Computed values

rhombohedral Pd2PtTe6 (space group R-3, No. 148); PBEsol; cell volume V (hexagonal axes): 649.0 Å³; number of atoms in the cell: 27
monoclinic Sr2PN (space group Cm, No. 8); PET-OMAD-S (machine-learned potential); conventional cell volume: 414.4 Å³; number of formula units Z: 4
monoclinic Ba4CaCu2V4F28 (space group C2, No. 5); r2SCAN+U; cell volume: 1099 Å³; number of atoms in the cell: 78
trigonal Ti3S4Te2 (space group P-3m1, No. 164); rVV10; volume of the unit cell (Z = 1): 201.1 Å³
Mn5FeGa2O12 (space group Cm); PBE+U; unit cell volume: 414.8 Å³; number of atoms in the cell: 40
hexagonal Sc3V3N8 (space group P-6, No. 174); PBE; unit cell volume (14 atoms): 205.2 Å³; volume per atom: 14.66 Å³
tetragonal CdGeSe2 (space group P4mm, No. 99); rVV10; unit cell volume: 102.5 Å³; number of atoms in the cell: 4
orthorhombic RuCu (space group Pmma, No. 51); SevenNet-l3i5 (machine-learned potential); volume of the unit cell: 52.69 Å³; number of atoms in the cell: 4
orthorhombic Mo3Ga3B (space group Imm2, No. 44); SevenNet-0 (machine-learned potential) (remark: doubtful: it relaxed to a cell whose proportions differ from the given one's by over 8%); volume of the unit cell: 197.1 Å³; number of atoms in the cell: 14
monoclinic In3GaN2SbP (space group Cm, No. 8); PBEsol; cell volume V (16 atoms): 328.5 Å³
orthorhombic Ba2SnTiO6 (space group Pmm2, No. 25); PBEsol; unit cell volume: 133.6 Å³; number of atoms in the cell: 10
AcCuIrO5 (space group P-1); r2SCAN+U; unit cell volume (16 atoms): 202.2 Å³; volume per atom: 12.64 Å³
orthorhombic Bi6Cu3S10I (space group Pnma, No. 62); optB86b-vdW; unit cell volume: 1902 Å³; number of atoms in the cell: 80; volume per atom: 23.77 Å³
RbKCoBr4 (space group P21/m); r2SCAN+U+rVV10; conventional cell volume (14 atoms): 464.9 Å³; volume per atom: 33.21 Å³
monoclinic Ta3Nb3As3Sb2P (space group C2, No. 5); r2SCAN+SOC; cell volume V (Z = 2): 442.8 Å³
orthorhombic Na4Sr2TiAs4 (space group Cmc21, No. 36); HSE06; cell volume V: 1206 Å³; number of atoms in the cell: 44
trigonal Ir2Pt2Cu (space group P-3m1, No. 164); LDA; unit cell volume: 68.80 Å³; number of atoms in the cell: 5
pyrite-type OsSe2; r²SCAN; conventional cell volume (12 atoms): 213.4 Å³
rhombohedral Cu3MgFe2O8 (space group R-3m, No. 166); r²SCAN; conventional cell volume (hexagonal axes): 423.4 Å³; number of atoms in the cell: 42
rhombohedral RuNiAl4 (space group R-3m, No. 166); PET-OMat-S (machine-learned potential); volume of the conventional unit cell (hexagonal axes, Z = 3): 289.4 Å³
tetragonal Ni5InTe (space group P4/mmm, No. 123); PBEsol; conventional cell volume: 96.26 Å³; number of formula units Z: 1; volume per atom: 13.75 Å³
FeSi-type OsSi (space group P213); BEEF-vdW; volume of the conventional unit cell (Z = 4): 109.6 Å³; volume per atom: 13.70 Å³
orthorhombic Al3InPAsSb2 (space group Amm2, No. 38); PBEsol; conventional cell volume (16 atoms): 424.0 Å³
orthorhombic ScGa2InN4 (space group Pmm2, No. 25); PBEsol; volume of the unit cell: 104.3 Å³; number of formula units Z: 1